Computed values

Within r2SCAN+rVV10, the tetragonal zirconia-structured ZrO₂(001)/Co(0001) interface (remark: this method failed a lab check: a work of adhesion's change between two substrates) is found to have a W_sep of 1.36 J m⁻², a work of adhesion (capped at twice the metal surface energy) of 1.36 J m⁻² and a wetting angle of 118 degrees. When Co on ZrO2 is measured, the work of adhesion is 1.26 J/m² (liquid metal, in Ar + H2, sessile drop contact angle).
a body-centered tetragonal In(101)/D03 Fe₃Al(100) stack was studied in r2SCAN+rVV10, where its W_sep equals 2.59 J m⁻², its smallest cross-interface atomic separation equals 2.64 Å and its Φ(film) − Φ(substrate) equals -0.153 eV.
Within r2SCAN+rVV10, a trigonal Te(101̄0)/pyrochlore La₂Zr₂O₇(110) stack is found to have a W_sep of 0.289 J m⁻², a smallest cross-interface atomic separation of 2.82 Å and a dipole-induced potential shift at the interface of 0.154 eV.
the MoSi₂(001)/CuZn(110) interface was studied in r2SCAN+rVV10, where its W_sep equals 2.71 J m⁻², its work of adhesion (capped at twice the metal surface energy) equals 2.71 J m⁻², its wetting angle equals 47 degrees and its interfacial spacing d equals 1.90 Å.
Within r2SCAN+rVV10, a trigonal Sc₂C(0001)/tetragonal WSi₂(110) stack, coincidence cell 2 is found to have a W_sep of 3.47 J m⁻², a smallest cross-interface atomic separation of 2.66 Å and a Φ(film) − Φ(substrate) of -0.272 eV.
P21/m TiS3(10-1) on F-43m GaP(110) was studied in r2SCAN+rVV10, where its W_sep equals 0.606 J m⁻², its smallest cross-interface atomic separation equals 2.08 Å and its dipole-induced potential shift at the interface equals 0.510 eV.
Within r2SCAN+rVV10, a spinel Co₃O₄(100)/cubic BaO(100) stack is found to have a W_sep of 2.07 J m⁻², a smallest cross-interface atomic separation of 1.82 Å and a dipole-induced potential shift at the interface of 2.21 eV.
the Si₂N₂O(010)/CuZn(110) interface was studied in r2SCAN+rVV10 (remark: this method failed its lab check), where its W_sep equals 1.81 J m⁻², its work of adhesion (capped at twice the metal surface energy) equals 1.81 J m⁻² and its wetting angle equals 83 degrees.
a η′-Cu₆Sn₅(110)/rock-salt LiH(100) stack was studied in r2SCAN+rVV10 (remark: this method failed a lab check: work of separation), where its W_sep equals 0.753 J m⁻².
Within r2SCAN+rVV10, Ni(111) on ZrO2(−111) (baddeleyite structure) (remark: this method failed a lab check: a work of adhesion's change between two substrates) is found to have a W_sep of 1.50 J m⁻², a work of adhesion (capped at twice the metal surface energy) of 1.50 J m⁻² and a wetting angle of 113 degrees. As measured, Ni on ZrO2 has a work of adhesion of 0.9 J/m² (liquid metal).
Within r2SCAN+rVV10, a CsCl-type LiTl(110)/zinc-blende AlSb(110) stack (remark: this method failed a lab check: work of separation) is found to have a W_sep of 0.96 J m⁻².
a cubic NaCl(100)/cubic PbTiO₃(100) stack was studied in r2SCAN+rVV10, where its W_sep equals 1.06 J m⁻², its smallest cross-interface atomic separation equals 2.53 Å and its dipole-induced potential shift at the interface equals 0.36 eV.